Computed values

TlScTe2 [P63/mmc] | r²SCAN+rVV10 | minimum scandium–tellurium bond distance d_min: 2.94 Å | minimum thallium–tellurium bond distance d_min: 3.42 Å
LiMgYAg [F-43m], 1 + 1 superlattice | r²SCAN | ρ: 4.295 g/cm3 | ⟨dNN⟩: 3.059 Å | a: 7.065 Å | average nearest-neighbor distance around Mg (CN = 8): 3.059 Å | average nearest-neighbor distance around Li (CN = 8): 3.059 Å
Ge4SeS3 [Pm] | HSE06 + SOC | σ/τ (undoped, 600 K): 0.00033 ×10¹⁸ per Ω m s | σ/τ (undoped, 900 K): 0.019 ×10¹⁸ per Ω m s
CaGa2Sb2O7 [R32] | r²SCAN | modulus of rigidity: 21.9 GPa | Young's modulus: 58.6 GPa | transverse contraction ratio: 0.34 | ρ: 4.67 g/cm3 | B: 59.1 GPa | universal elastic anisotropy index: 1.8
ThOSe [P4/nmm] | HSE06 + SOC | intrinsic electrical conductivity in the a direction divided by the relaxation time at 900 K: 0.00099 ×10¹⁸ per Ω m s | undoped conductivity σ along lattice vector c divided by scattering time τ at 900 K: 0.00042 ×10¹⁸ per Ω m s
Ru4CuGa5 [P4/mmm] | r²SCAN | copper electric field gradient (Vzz): -4.14 ×10²¹ V/m² | Cu quadrupolar asymmetry parameter ηQ: 0.00 | magnitude of the Cu quadrupole coupling constant: 22.0 MHz | highest Cu NQR frequency: 11.0 MHz
Ta2P3Se8 [Pbam] | r²SCAN+rVV10 | computed Eg (with SOC): 0.00 eV
InTiI4 [C2/m] | r²SCAN+U+rVV10 | average electron effective mass: 4.50 m0
Nb8MnReMo2 [C2/m] | r²SCAN | ρ: 9.771 g/cm3 | ⟨dNN⟩: 2.735 Å | a: 9.041 Å | cell length b: 9.040 Å | lattice parameter c: 5.387 Å | angle β between the conventional lattice vectors a and c: 114.8 deg
Na3As [P63/mmc], interstitial Na, in the growth that favours it most | r²SCAN with HSE06 band edges | defect formation energy ΔHD,q (q = +1, EF = EV): -0.50 eV | defect formation energy ΔHD,q (q = 0, EF = EV): 0.23 eV
C12H10Dy2O16 [P-1], (1-10) facet, terminated by HO over H and H, from the bulk band edges | HSE (remark: 4f levels left out) | surface EA: 3.44 eV
TaVMoRu [P4mm] | r²SCAN-L | volume: 15.2 Å³/atom
MgTiIn2 [P4/mmm] | r²SCAN | Ti 3d partial density of states at the Fermi level per eV per Ti atom: 0.55 | In 5s partial density of states at the Fermi level per eV per In atom: 0.016 | In 5p partial density of states at the Fermi level per eV per In atom: 0.13
Li3Mg5Ti14Si2O32 [P1] | r²SCAN+U | largest atom-resolved magnetic moment: 0.70 μ_B | saturation magnetization: 0.00 T | energy gain of the FM state over the most stable alternative spin configuration: -6 meV per magnetic atom
Sr2PdAl4Si3 [P-4m2] | r²SCAN | average Bader charge of Sr: 1.34 e | average Bader charge of Pd: -1.89 e | average Bader charge of Al: 1.49 e | average Bader charge of Si: -2.26 e
Rb2Ge3P3 [C2/m] | r²SCAN+rVV10 shifted to the HSE06 gap | n(0): 2.75 | ε∞: 7.56 | RI at 589 nm: 3.13 | double refraction at long wavelengths: 0.281 | birefringence Δn at 589 nm: 0.355 | E_onset (direct absorption, α = 1/μm): 2.27 eV
Y3SbS2 [P-3m1] | r²SCAN | Fermi-level density of states: 0.34 per eV per atom
ZrFeRu2B4 [P-6m2] | r²SCAN | volume: 10.8 Å³/atom
CaInGe [C2/m] | r²SCAN | plasma energy ħω_p: 3.48 eV | rms band velocity at the Fermi level: 7.06 ×10⁵ m/s | resistivity–mean free path product (ρλ): 31.3 ×10⁻¹⁶ Ω m² | min. plasma freq.: 2.31 eV | largest principal value of ωp: 4.81 eV | ρλ along the most favorable axis: 18.0 ×10⁻¹⁶ Ω m²
Ba2RhIrZn6 [R-3m] | r²SCAN | spectral reflectance R(λ) at 450 nm: 35 % | spectral reflectance R(λ) at 550 nm: 43 % | spectral reflectance R(λ) at 633 nm: 35 % | spectral reflectance R(λ) at 650 nm: 35 %
FrAu [Fm-3m] | r²SCAN | formation enthalpy: -0.25 eV per atom
Th6OsCl15 [Im-3m] | r²SCAN+rVV10 | computed Eg: 0.00 eV
ScRhNiCd [F-43m] | HISS | computed Eg: 0.00 eV
ZrSiO4 (zirconium silicate) [I41/amd], pair made of a N dopant on an O site and a F dopant on an O site | HSE (remark: F_O–N_O(+5) may not be converged; the host may rearrange around F_O–N_O(+5); N_O(+5) can rearrange into a lower defect; N_O(+5) may not be converged; the host may rearrange around N_O(+5)) | Eb for EF at the VBM (isolated defects minus complex): -1.54 eV